First-principles data

14H-SiC, at T = 600 K
functional: r²SCAN
cutoff frequency for 50% of the phonon heat transport: 204 cm^-1
cutoff frequency for 90% of the phonon heat transport: 398 cm^-1

Mg3 O2 Sc9 (space group P3̄m1), Ni_{Mg} center (site 1 of 2), site fraction 1/6
functional: HSE
substitution energy E_sub: -0.2 eV

amorphous ZrSiO4, interstitial Li, mean over sites, Fermi level at the valence band's top, against bcc Li
functional: r²SCAN
remark: the same calculation in HSE06 failed its lab check; a learned potential made the glass
E_form for charge state +1: -4.86 eV
E_form for charge state 0: -0.97 eV

delafossite AgFeO2 (space group R-3m)
functional: r2SCAN+U
calculated density: 6.51 g/cc
experimental value: density = 6.39 g/cm³ (delafossite, single crystal, Berman balance in toluene)

Tl2Zn(SO4)2·6H2O (space group P21/c)
functional: HSE
calculated smallest direct band-gap energy E_g,dir: 6.07 eV
calculated band gap in the presence of spin-orbit coupling: 5.79 eV
calculated lowest direct bandgap including spin-orbit interaction: 5.79 eV

amorphous B66Si19Al15 oxide
functional: r²SCAN
remark: a learned potential made the glass
ε(0): 3.85

R-3m CuRhO2(01-12) on I4/mcm Ba3TiS5(001)
functional: r2SCAN+rVV10 with HSE06 band edges
E_v(CuRhO₂) - E_v(Ba₃TiS₅): -0.680 eV
E_c(CuRhO₂) - E_c(Ba₃TiS₅): -0.592 eV

Ag1 Al2 B3 Fe3 (space group Cmcm)
functional: GGA-PBEsol
calculated energy gap: 0.0 eV